Task: estimate the r2SCAN+rVV10 result for Ba3AlS4Cl (space group #62).
Answer: DOS-weighted average of E − E_VBM over occupied Cl 3p states -3.05 eV

Q: What does r2SCAN+SOC give for electrons in cubic nickel diphosphide (remark: The undoped crystal's own electrons and holes change the coefficient by 10 μV/K or more up to 10²⁰ per cm³ at 300 K, up to 10²¹ at 600 K and up to 10²¹ at 900 K, and the second set's often at heavier doping and lower temperature too. Those values, of which some even have their sign reversed, hang on the overlap, and on giving electrons and holes the same relaxation time. r2SCAN can close a real gap. HSE06 gives these bands no gap)?
A: The thermoelectric power (TEP) at 300 K with doping of 1e+18 per cubic centimetre is 85 μV K⁻¹, the thermoelectric power (TEP) at 300 K with doping of 1e+19 per cubic centimetre is 82 μV K⁻¹, the thermoelectric power (TEP) at 300 K with doping of 1e+20 per cubic centimetre is 39 μV K⁻¹ and the thermoelectric power (TEP) at 300 K with doping of 1e+21 per cubic centimetre is -58 μV K⁻¹.

Task: estimate the r²SCAN result for PrLuO3 (space group #62).
Answer: 1D u_rms(Pr) at 0 K 0.034 Å, 1D u_rms(Lu) at 0 K 0.029 Å and 1D u_rms(O) at 0 K 0.059 Å

Q: What does r2SCAN+rVV10 give for Sr6Sb3O (space group #36)?
A: The ΔHf is -1.47 eV atom⁻¹.

Q: What does r²SCAN give for ScCuBi2 (space group #129)?
A: The calculated band gap Eg is 0.00 eV.

Q: What does r²SCAN give for Sr3Re2O9 (space group #166)?
A: The distance between the nearest rhenium and oxygen atoms is 1.83 Å and the distance between the nearest strontium and oxygen atoms is 2.60 Å.

Q: What does r2SCAN+rVV10 give for Y3BiO6 (space group #148)?
A: The atomic volume is 15.4 Å3/atom.

Q: What does r2SCAN with HSE06 band edges give for a Ti-for-Ta substitution (Ti_Ta) in natrotantite (Na2Ta4O11) (site 18e at 0.36 0 0.25, in the growth that favours it most)?
A: The defect formation energy ΔHD,q (q = -1, EF = EV) is 2.86 eV and the defect formation energy ΔHD,q (q = -2, EF = EV) is 7.43 eV.

Task: estimate the r2SCAN+rVV10 result for Tl2MnSnTe4 (space group #121).
Answer: magnetic moment 0.00 Bohr magnetons per atom

Q: What does r2SCAN+rVV10 give for MgCdSe4 (space group R-3)?
A: The ΔHf is -0.73 eV atom⁻¹.

Q: What does r²SCAN give for Hf3NbC4 (space group #65)?
A: The atomic volume is 12.1 Å3/atom.

Task: estimate the Boltzmann equation in r2SCAN result for BeB2S4 (space group #82) (temperature: 300).
Answer: isotropic average of the lattice thermal conductivity at 300 K at the r2SCAN level 56.2 W m-1 K-1, smallest eigenvalue of the κL tensor at 300 K (r2SCAN-BTE) 50.70 W m-1 K-1, r2SCAN Boltzmann-transport lattice thermal conductivity anisotropy (highest/lowest direction) at 300 K 1.32, mean relative spectral width of the phonon modes at 300 K from Boltzmann transport theory at the r²SCAN level 0.36 % and proportion of κL due to wave-like phonon tunnelling at 300 K (Boltzmann equation, r2SCAN) 0.21 %

Q: What does r2SCAN+rVV10 give for C11H12Cl2 (space group #2)?
A: The electron effective mass is 2.70 m_0.

Q: What does r²SCAN give for Sc2HfCo (space group #62)?
A: The reflectivity for light of wavelength 450 nm is 52 %, the reflectivity for light of wavelength 550 nm is 53 %, the reflectivity for light of wavelength 633 nm is 54 % and the reflectivity for light of wavelength 650 nm is 55 %.

Task: estimate the r2SCAN+SOC result for holes in Y4Ti3O12 (space group #2).
Answer: thermoelectric power (TEP) at 600 K with doping of 1e+18 per cubic centimetre 731 μV K⁻¹, thermoelectric power (TEP) at 600 K with doping of 1e+19 per cubic centimetre 533 μV K⁻¹, thermoelectric power (TEP) at 600 K with doping of 1e+20 per cubic centimetre 335 μV K⁻¹ and thermoelectric power (TEP) at 600 K with doping of 1e+21 per cubic centimetre 139 μV K⁻¹

Task: estimate the r²SCAN result for Zn2GaAl2 (space group #12).
Answer: absorption cross section per unit volume of a small sphere in water from 400 to 700 nm 3.5 μm²/μm³ and absorption cross section per unit volume of a small sphere in water from 700 to 1350 nm 1.0 μm²/μm³

Task: estimate the r2SCAN+rVV10 with HSE06 band edges result for a Pr-for-La substitution (Pr_La) in TlLaGeSe4 (space group #61) (in the growth that favours it most) (remark: Its formation energy is below zero at every Fermi level, so either the crystal takes up this defect in bulk, or a competing phase that would limit it isn't listed).
Answer: defect formation energy ΔHD,q (q = 0, EF = EV) -0.16 eV

Q: What does r2SCAN+rVV10 give for La6BiAs2Te3 (space group C2/m)?
A: The PDOS(EF) of lanthanum 5d orbitals per eV per atom of La is 0.63, the PDOS(EF) of lanthanum 4f orbitals per eV per atom of La is 0.097, the PDOS(EF) of bismuth 6s orbitals per eV per atom of Bi is 0.003, the PDOS(EF) of bismuth 6p orbitals per eV per atom of Bi is 0.099, the PDOS(EF) of arsenic 4s orbitals per eV per atom of As is 0.002 and the PDOS(EF) of arsenic 4p orbitals per eV per atom of As is 0.047.

Task: estimate the r²SCAN result for CeCuMgS3 (space group #11).
Answer: magnetic moment 0.17 Bohr magnetons per atom

Q: What does r²SCAN give for Fe2CoIr9 (space group #123)?
A: The magnetic moment is 0.00 Bohr magnetons per atom.

Q: What does r²SCAN give for Ta4InC2S (space group P-6m2)?
A: The L* is 75, the CIELAB a* (+ red, − green) is 5, the b* (CIELAB color) is 5 and the chroma C* is 7.

Task: estimate the r²SCAN result for Cs2Si(OH)6 (space group R-3).
Answer: distance between the nearest hydrogen and oxygen atoms 0.96 Å, distance between the nearest silicon and oxygen atoms 1.81 Å and distance between the nearest cesium and oxygen atoms 3.03 Å

Task: estimate the r²SCAN result for Mn2Fe (space group #15).
Answer: second-order elastic constant C44 47.8 GPa, second-order elastic constant C55 59.4 GPa, second-order elastic constant C66 83.1 GPa, second-order elastic constant C15 3.8 GPa, second-order elastic constant C25 -0.8 GPa and second-order elastic constant C35 -9.1 GPa

Task: estimate the r²SCAN result for K3PaF7 (space group #8).
Answer: average Bader charge of K 0.90 e, average Bader charge of Pa 2.90 e and average Bader charge of F -0.80 e